Computed values

At the DFT-r2SCAN level, Bi7O5F11 (space group No. 5) shows an rms displacement of F along the a axis at 298 K of 0.132 Å, a root-mean-square displacement of fluorine atoms along b at 298 K of 0.131 Å and an rms displacement of F along c at 298 K of 0.138 Å. At the DFT-r2SCAN level, KCdZn2(BO3)2F (space group P-31c) shows an rms displacement of B along c at 298 K of 0.100 Å, a √⟨u_⊥c²⟩ of B at 298 K of 0.076 Å, an rms displacement of O along c at 298 K of 0.138 Å, a √⟨u_⊥c²⟩ of O at 298 K of 0.082 Å, an rms displacement of F along c at 298 K of 0.093 Å and a √⟨u_⊥c²⟩ of F at 298 K of 0.185 Å. According to DFT-r2SCAN, MoPt2-type VNi2 has an rms displacement of V along the a axis at 298 K of 0.076 Å, a root-mean-square displacement of vanadium atoms along b at 298 K of 0.062 Å, an rms displacement of V along c at 298 K of 0.063 Å, an rms displacement of Ni along the a axis at 298 K of 0.069 Å, a root-mean-square displacement of nickel atoms along b at 298 K of 0.066 Å and an rms displacement of Ni along c at 298 K of 0.065 Å. According to r2SCAN+rVV10, tolbachite (CuCl2) has an rms displacement of Cu along the a axis at 298 K of 0.158 Å, a root-mean-square displacement of copper atoms along b at 298 K of 0.103 Å, an rms displacement of Cu along c at 298 K of 0.172 Å, an rms displacement of Cl along the a axis at 298 K of 0.157 Å, a root-mean-square displacement of chlorine atoms along b at 298 K of 0.113 Å and an rms displacement of Cl along c at 298 K of 0.158 Å. According to r2SCAN+rVV10, YMnInSe3 (space group No. 11) has an rms displacement of Y along the a axis at 298 K of 0.122 Å, a root-mean-square displacement of yttrium atoms along b at 298 K of 0.091 Å, an rms displacement of Y along c at 298 K of 0.126 Å, an rms displacement of Mn along the a axis at 298 K of 0.177 Å, a root-mean-square displacement of manganese atoms along b at 298 K of 0.108 Å and an rms displacement of Mn along c at 298 K of 0.144 Å. According to r2SCAN+rVV10, RePCl9 (space group No. 2) has an rms displacement of Re along the a axis at 298 K of 0.125 Å, a root-mean-square displacement of rhenium atoms along b at 298 K of 0.128 Å, an rms displacement of Re along c at 298 K of 0.133 Å, an rms displacement of P along the a axis at 298 K of 0.141 Å, a root-mean-square displacement of phosphorus atoms along b at 298 K of 0.143 Å and an rms displacement of P along c at 298 K of 0.145 Å. At the r2SCAN+U level, CaVP2O7 (space group No. 2) shows an rms displacement of P along the a axis at 298 K of 0.073 Å, a root-mean-square displacement of phosphorus atoms along b at 298 K of 0.065 Å, an rms displacement of P along c at 298 K of 0.068 Å, an rms displacement of O along the a axis at 298 K of 0.096 Å, a root-mean-square displacement of oxygen atoms along b at 298 K of 0.087 Å and an rms displacement of O along c at 298 K of 0.090 Å. According to DFT-r2SCAN, SrHgO2 (space group No. 166) has an rms displacement of Sr along c at 298 K of 0.103 Å, a √⟨u_⊥c²⟩ of Sr at 298 K of 0.112 Å, an rms displacement of Hg along c at 298 K of 0.089 Å, a √⟨u_⊥c²⟩ of Hg at 298 K of 0.129 Å, an rms displacement of O along c at 298 K of 0.094 Å and a √⟨u_⊥c²⟩ of O at 298 K of 0.134 Å. According to r2SCAN+U, FeAlO(PO4) (space group P21/c) has an rms displacement of P along the a axis at 298 K of 0.071 Å, a root-mean-square displacement of phosphorus atoms along b at 298 K of 0.068 Å, an rms displacement of P along c at 298 K of 0.075 Å, an rms displacement of O along the a axis at 298 K of 0.099 Å, a root-mean-square displacement of oxygen atoms along b at 298 K of 0.090 Å and an rms displacement of O along c at 298 K of 0.095 Å. At the DFT-r2SCAN level, Cu3AsSe2S2 (space group C2) shows an rms displacement of Cu along the a axis at 298 K of 0.124 Å, a root-mean-square displacement of copper atoms along b at 298 K of 0.125 Å, an rms displacement of Cu along c at 298 K of 0.124 Å, an rms displacement of As along the a axis at 298 K of 0.090 Å, a root-mean-square displacement of arsenic atoms along b at 298 K of 0.090 Å and an rms displacement of As along c at 298 K of 0.090 Å. At the r2SCAN+rVV10 level, Al2SnTe (space group No. 122) shows an rms displacement of Al along c at 298 K of 0.118 Å, a √⟨u_⊥c²⟩ of Al at 298 K of 0.118 Å, an rms displacement of Sn along c at 298 K of 0.112 Å, a √⟨u_⊥c²⟩ of Sn at 298 K of 0.112 Å, an rms displacement of Te along c at 298 K of 0.105 Å and a √⟨u_⊥c²⟩ of Te at 298 K of 0.106 Å. At the r2SCAN+rVV10 level, YAgTeSe (space group Cmm2) shows an rms displacement of Te along the a axis at 298 K of 0.130 Å, a root-mean-square displacement of tellurium atoms along b at 298 K of 0.089 Å, an rms displacement of Te along c at 298 K of 0.104 Å, an rms displacement of Se along the a axis at 298 K of 0.089 Å, a root-mean-square displacement of selenium atoms along b at 298 K of 0.130 Å and an rms displacement of Se along c at 298 K of 0.108 Å. At the r2SCAN+U level, Ba8V7O22 (space group No. 12) shows an rms displacement of O along the a axis at 298 K of 0.109 Å, a root-mean-square displacement of oxygen atoms along b at 298 K of 0.118 Å and an rms displacement of O along c at 298 K of 0.098 Å. According to r2SCAN+rVV10, KAlSiS4 (space group No. 82) has an rms displacement of S along c at 298 K of 0.176 Å and a √⟨u_⊥c²⟩ of S at 298 K of 0.130 Å. According to DFT-r2SCAN, SrCuScSe2S (space group Cmcm) has an rms displacement of S along the a axis at 298 K of 0.082 Å, a root-mean-square displacement of sulfur atoms along b at 298 K of 0.090 Å and an rms displacement of S along c at 298 K of 0.083 Å. According to DFT-r2SCAN, InP4N7 (space group No. 31) has an rms displacement of N along the a axis at 298 K of 0.069 Å, a root-mean-square displacement of nitrogen atoms along b at 298 K of 0.076 Å and an rms displacement of N along c at 298 K of 0.071 Å. According to r2SCAN+rVV10, SnSb4Te7 (space group No. 164) has an rms displacement of Sn along c at 298 K of 0.133 Å, a √⟨u_⊥c²⟩ of Sn at 298 K of 0.111 Å, an rms displacement of Sb along c at 298 K of 0.145 Å, a √⟨u_⊥c²⟩ of Sb at 298 K of 0.115 Å, an rms displacement of Te along c at 298 K of 0.116 Å and a √⟨u_⊥c²⟩ of Te at 298 K of 0.101 Å. According to DFT-r2SCAN, Mg2CoCr3S8 (space group R-3m) has an rms displacement of Mg along c at 298 K of 0.088 Å, a √⟨u_⊥c²⟩ of Mg at 298 K of 0.092 Å, an rms displacement of Co along c at 298 K of 0.070 Å, a √⟨u_⊥c²⟩ of Co at 298 K of 0.073 Å, an rms displacement of Cr along c at 298 K of 0.077 Å and a √⟨u_⊥c²⟩ of Cr at 298 K of 0.077 Å. At the DFT-r2SCAN level, KOH·H2O (space group No. 14) shows an rms displacement of H along the a axis at 298 K of 0.185 Å, a root-mean-square displacement of hydrogen atoms along b at 298 K of 0.176 Å and an rms displacement of H along c at 298 K of 0.181 Å. According to DFT-r2SCAN, vimsite (CaB2O2(OH)4) has an rms displacement of B along the a axis at 298 K of 0.085 Å, a root-mean-square displacement of boron atoms along b at 298 K of 0.088 Å, an rms displacement of B along c at 298 K of 0.074 Å, an rms displacement of O along the a axis at 298 K of 0.098 Å, a root-mean-square displacement of oxygen atoms along b at 298 K of 0.099 Å and an rms displacement of O along c at 298 K of 0.097 Å. According to DFT-r2SCAN, In6TeO12 (space group No. 148) has an rms displacement of In along c at 298 K of 0.067 Å, a √⟨u_⊥c²⟩ of In at 298 K of 0.070 Å, an rms displacement of Te along c at 298 K of 0.055 Å, a √⟨u_⊥c²⟩ of Te at 298 K of 0.053 Å, an rms displacement of O along c at 298 K of 0.077 Å and a √⟨u_⊥c²⟩ of O at 298 K of 0.084 Å. At the r2SCAN+U level, Mg2MnSbO6 (space group No. 1) shows an rms displacement of Mg along the a axis at 298 K of 0.069 Å, a root-mean-square displacement of magnesium atoms along b at 298 K of 0.068 Å, an rms displacement of Mg along c at 298 K of 0.071 Å, an rms displacement of Mn along the a axis at 298 K of 0.056 Å, a root-mean-square displacement of manganese atoms along b at 298 K of 0.058 Å and an rms displacement of Mn along c at 298 K of 0.056 Å. According to r2SCAN+U, Ti2VO6 (space group Pnnm) has an rms displacement of Ti along the a axis at 298 K of 0.072 Å, a root-mean-square displacement of titanium atoms along b at 298 K of 0.068 Å, an rms displacement of Ti along c at 298 K of 0.069 Å, an rms displacement of V along the a axis at 298 K of 0.089 Å, a root-mean-square displacement of vanadium atoms along b at 298 K of 0.063 Å and an rms displacement of V along c at 298 K of 0.072 Å. According to r2SCAN+rVV10, Cs2P2S6 (space group No. 71) has an rms displacement of S along the a axis at 298 K of 0.152 Å, a root-mean-square displacement of sulfur atoms along b at 298 K of 0.186 Å and an rms displacement of S along c at 298 K of 0.158 Å. At the r2SCAN+U level, phosphosiderite (FePO4·2H2O) shows an rms displacement of P along the a axis at 298 K of 0.071 Å, a root-mean-square displacement of phosphorus atoms along b at 298 K of 0.070 Å, an rms displacement of P along c at 298 K of 0.077 Å, an rms displacement of O along the a axis at 298 K of 0.099 Å, a root-mean-square displacement of oxygen atoms along b at 298 K of 0.100 Å and an rms displacement of O along c at 298 K of 0.116 Å. According to DFT-r2SCAN, Ho2Cu(SO4)2(TeO3)2 (space group P-1) has an rms displacement of Te along the a axis at 298 K of 0.071 Å, a root-mean-square displacement of tellurium atoms along b at 298 K of 0.081 Å, an rms displacement of Te along c at 298 K of 0.078 Å, an rms displacement of S along the a axis at 298 K of 0.083 Å, a root-mean-square displacement of sulfur atoms along b at 298 K of 0.077 Å and an rms displacement of S along c at 298 K of 0.078 Å. At the DFT-r2SCAN level, Ba2Mn2OSe2F2 (space group No. 139) shows an rms displacement of Se along c at 298 K of 0.095 Å, a √⟨u_⊥c²⟩ of Se at 298 K of 0.097 Å, an rms displacement of F along c at 298 K of 0.117 Å and a √⟨u_⊥c²⟩ of F at 298 K of 0.106 Å. According to DFT-r2SCAN, LiLa2RuO6 (space group P21/c) has an rms displacement of Li along the a axis at 298 K of 0.119 Å, a root-mean-square displacement of lithium atoms along b at 298 K of 0.121 Å, an rms displacement of Li along c at 298 K of 0.111 Å, an rms displacement of La along the a axis at 298 K of 0.080 Å, a root-mean-square displacement of lanthanum atoms along b at 298 K of 0.083 Å and an rms displacement of La along c at 298 K of 0.075 Å. At the DFT-r2SCAN level, La2Ni2Zn (space group No. 71) shows an rms displacement of Zn along the a axis at 298 K of 0.101 Å, a root-mean-square displacement of zinc atoms along b at 298 K of 0.102 Å and an rms displacement of Zn along c at 298 K of 0.118 Å. At the r2SCAN+U level, Ni3PtO2(BO3)2 (space group No. 12) shows an rms displacement of B along the a axis at 298 K of 0.065 Å, a root-mean-square displacement of boron atoms along b at 298 K of 0.071 Å, an rms displacement of B along c at 298 K of 0.060 Å, an rms displacement of O along the a axis at 298 K of 0.068 Å, a root-mean-square displacement of oxygen atoms along b at 298 K of 0.078 Å and an rms displacement of O along c at 298 K of 0.064 Å. According to DFT-r2SCAN, CsSbO(OH)4 (space group No. 2) has an rms displacement of Cs along the a axis at 298 K of 0.155 Å, a root-mean-square displacement of cesium atoms along b at 298 K of 0.152 Å, an rms displacement of Cs along c at 298 K of 0.140 Å, an rms displacement of Sb along the a axis at 298 K of 0.132 Å, a root-mean-square displacement of antimony atoms along b at 298 K of 0.128 Å and an rms displacement of Sb along c at 298 K of 0.101 Å. According to DFT-r2SCAN, Zr3O (space group No. 155) has an rms displacement of Zr along c at 298 K of 0.066 Å, a √⟨u_⊥c²⟩ of Zr at 298 K of 0.067 Å, an rms displacement of O along c at 298 K of 0.070 Å and a √⟨u_⊥c²⟩ of O at 298 K of 0.072 Å.